Simulation summary

Calculations on trigonal BiFeSbO6 [P-3] with r2SCAN+U yield a 1D u_rms(Bi) at 0 K of 0.029 Å, a 1D u_rms(Fe) at 0 K of 0.039 Å, a 1D u_rms(Sb) at 0 K of 0.029 Å and a 1D u_rms(O) at 0 K of 0.055 Å.
Calculations on ErFeO3 orthoferrite with r2SCAN+U yield a 1D u_rms(Er) at 0 K of 0.031 Å, a 1D u_rms(Fe) at 0 K of 0.037 Å and a 1D u_rms(O) at 0 K of 0.054 Å.